Calculated properties

[r²SCAN with spin–orbit coupling] ordered TlBr₀.₅Cl₀.₅ (space group Fm3̄m, cubic): VB spin splitting = 0.00 meV, spin-splitting parameter α of the valence band = 0.00 eV Å, spin splitting of the conduction band = 0.00 meV, k-linear conduction-band spin-splitting coefficient = 0.00 eV Å
[r²SCAN with spin–orbit coupling] C13H14F3NO3 (space group P21): VB spin splitting = 0.00 meV, spin splitting of the conduction band = 0.00 meV
[r²SCAN with spin–orbit coupling] La₃InS₆ (space group Cmc2₁, orthorhombic): VB spin splitting = 14 meV, spin-splitting parameter α of the valence band = 0.08 eV Å, spin splitting of the conduction band = 1 meV
[r²SCAN with spin–orbit coupling] Ba₂TaN₃ (space group C2/c, monoclinic): VB spin splitting = 0.00 meV, spin-splitting parameter α of the valence band = 0.00 eV Å, spin splitting of the conduction band = 0.00 meV, k-linear conduction-band spin-splitting coefficient = 0.00 eV Å
[r²SCAN with spin–orbit coupling] C₈H₁₀N₈O₄Zn₂ (space group C2/c, monoclinic): VB spin splitting = 0.00 meV, spin-splitting parameter α of the valence band = 0.00 eV Å, spin splitting of the conduction band = 0.00 meV, k-linear conduction-band spin-splitting coefficient = 0.00 eV Å
[r²SCAN with spin–orbit coupling] PbBe2(PO4)2 (space group P21/c): VB spin splitting = 0.00 meV, spin-splitting parameter α of the valence band = 0.00 eV Å, spin splitting of the conduction band = 0.00 meV, k-linear conduction-band spin-splitting coefficient = 0.00 eV Å
[r²SCAN with spin–orbit coupling] K₂SrAsS₄ (space group P1, triclinic): VB spin splitting = 10 meV, spin splitting of the conduction band = 5 meV
[r²SCAN with spin–orbit coupling] Li₂HgSI₂ (space group Cmc2₁, orthorhombic): VB spin splitting = 16 meV, spin-splitting parameter α of the valence band = 0.28 eV Å, spin splitting of the conduction band = 0.00 meV
[r²SCAN with spin–orbit coupling] NaClO₄·H₂O (space group C2/c, monoclinic): VB spin splitting = 0.00 meV, spin-splitting parameter α of the valence band = 0.00 eV Å, spin splitting of the conduction band = 0.00 meV, k-linear conduction-band spin-splitting coefficient = 0.00 eV Å
[r²SCAN with spin–orbit coupling] ZnGe(PO₄)₂ (space group C2/m, monoclinic): VB spin splitting = 0.00 meV, spin-splitting parameter α of the valence band = 0.00 eV Å, spin splitting of the conduction band = 0.00 meV, k-linear conduction-band spin-splitting coefficient = 0.00 eV Å
[r²SCAN with spin–orbit coupling] CaThP2 (space group R-3m): VB spin splitting = 0.00 meV, spin-splitting parameter α of the valence band = 0.00 eV Å, spin splitting of the conduction band = 0.00 meV, k-linear conduction-band spin-splitting coefficient = 0.00 eV Å
[r²SCAN with spin–orbit coupling] Na₂BaOS (space group Cmcm, orthorhombic): VB spin splitting = 0.00 meV, spin-splitting parameter α of the valence band = 0.00 eV Å, spin splitting of the conduction band = 0.00 meV, k-linear conduction-band spin-splitting coefficient = 0.00 eV Å
[r²SCAN with spin–orbit coupling] RhNbO₄ (space group P2/c, monoclinic): VB spin splitting = 0.00 meV, spin-splitting parameter α of the valence band = 0.00 eV Å, spin splitting of the conduction band = 0.00 meV, k-linear conduction-band spin-splitting coefficient = 0.00 eV Å
[r²SCAN with spin–orbit coupling] GaSCl (space group Pmn21): VB spin splitting = 0.00 meV, spin-splitting parameter α of the valence band = 0.13 eV Å, spin splitting of the conduction band = 0.00 meV
[r²SCAN with spin–orbit coupling] La₂H₄Po (space group R3̄m, rhombohedral): VB spin splitting = 0.00 meV, spin-splitting parameter α of the valence band = 0.00 eV Å, spin splitting of the conduction band = 0.00 meV, k-linear conduction-band spin-splitting coefficient = 0.00 eV Å
[r²SCAN with spin–orbit coupling] AgBiOTe (space group P4/nmm, tetragonal): VB spin splitting = 0.00 meV, spin-splitting parameter α of the valence band = 0.00 eV Å, spin splitting of the conduction band = 0.00 meV, k-linear conduction-band spin-splitting coefficient = 0.00 eV Å
[r²SCAN with spin–orbit coupling] Na2BePH (space group P21/m): VB spin splitting = 0.00 meV, spin-splitting parameter α of the valence band = 0.00 eV Å, spin splitting of the conduction band = 0.00 meV, k-linear conduction-band spin-splitting coefficient = 0.00 eV Å
[r²SCAN with spin–orbit coupling] Li4Ge3SiO10 (space group P1): VB spin splitting = 0.00 meV, spin splitting of the conduction band = 0.00 meV
[r²SCAN with spin–orbit coupling] Sr₂GaTaO₆ (space group C2/m, monoclinic): VB spin splitting = 0.00 meV, spin-splitting parameter α of the valence band = 0.00 eV Å, ΔSO (conduction band) = 0.36 eV, spin splitting of the conduction band = 0.00 meV, k-linear conduction-band spin-splitting coefficient = 0.00 eV Å
[r²SCAN with spin–orbit coupling] β-V2O5 (space group P21/m): VB spin splitting = 0.00 meV, spin-splitting parameter α of the valence band = 0.00 eV Å, spin splitting of the conduction band = 0.00 meV, k-linear conduction-band spin-splitting coefficient = 0.00 eV Å
[r²SCAN with spin–orbit coupling] K₃CdBr₅ (space group I4/mcm, tetragonal): VB spin splitting = 0.00 meV, spin-splitting parameter α of the valence band = 0.00 eV Å, spin splitting of the conduction band = 0.00 meV, k-linear conduction-band spin-splitting coefficient = 0.00 eV Å
[r²SCAN with spin–orbit coupling] FrLaS₂ (space group R3̄m, rhombohedral): VB spin splitting = 0.00 meV, spin-splitting parameter α of the valence band = 0.00 eV Å, spin splitting of the conduction band = 0.00 meV, k-linear conduction-band spin-splitting coefficient = 0.00 eV Å
[r²SCAN with spin–orbit coupling] Cs2CaMgAs2 (space group Ibam): VB spin splitting = 0.00 meV, spin-splitting parameter α of the valence band = 0.00 eV Å, spin splitting of the conduction band = 0.00 meV, k-linear conduction-band spin-splitting coefficient = 0.00 eV Å
[r²SCAN with spin–orbit coupling] C14H13NO5 (space group P-1): VB spin splitting = 0.00 meV, spin-splitting parameter α of the valence band = 0.00 eV Å, spin splitting of the conduction band = 0.00 meV, k-linear conduction-band spin-splitting coefficient = 0.00 eV Å
[r²SCAN with spin–orbit coupling] Mg₂Ga₂Se₃S₂ (space group P3̄m1, trigonal): VB spin splitting = 0.00 meV, spin-splitting parameter α of the valence band = 0.00 eV Å, spin splitting of the conduction band = 0.00 meV, k-linear conduction-band spin-splitting coefficient = 0.00 eV Å
[r²SCAN with spin–orbit coupling] Ag2CdGeCl6 (space group R3): VB spin splitting = 0.00 meV, spin-splitting parameter α of the valence band = 0.08 eV Å, spin splitting of the conduction band = 0.00 meV
[r²SCAN with spin–orbit coupling] BaSrSi4O4N4 (space group P1): VB spin splitting = 0.00 meV, spin splitting of the conduction band = 0.00 meV
[r²SCAN with spin–orbit coupling] Ca₇ZrN₆ (space group Ibam, orthorhombic): VB spin splitting = 0.00 meV, spin-splitting parameter α of the valence band = 0.00 eV Å, spin splitting of the conduction band = 0.00 meV, k-linear conduction-band spin-splitting coefficient = 0.00 eV Å
[r²SCAN with spin–orbit coupling] CaYCuTe₂Se (space group Cmcm, orthorhombic): VB spin splitting = 0.00 meV, spin-splitting parameter α of the valence band = 0.00 eV Å, spin splitting of the conduction band = 0.00 meV, k-linear conduction-band spin-splitting coefficient = 0.00 eV Å
[r²SCAN with spin–orbit coupling] orthorhombic perovskite CaTiO₃: VB spin splitting = 0.00 meV, spin-splitting parameter α of the valence band = 0.00 eV Å, spin splitting of the conduction band = 0.00 meV, k-linear conduction-band spin-splitting coefficient = 0.00 eV Å
[r²SCAN with spin–orbit coupling] C₁₅H₁₀F₆S₂ (space group P1̄, triclinic): VB spin splitting = 0.00 meV, spin-splitting parameter α of the valence band = 0.00 eV Å, spin splitting of the conduction band = 0.00 meV, k-linear conduction-band spin-splitting coefficient = 0.00 eV Å
[r²SCAN with spin–orbit coupling] La3PO3 (space group C2/m): VB spin splitting = 0.00 meV, spin-splitting parameter α of the valence band = 0.00 eV Å, spin splitting of the conduction band = 0.00 meV, k-linear conduction-band spin-splitting coefficient = 0.00 eV Å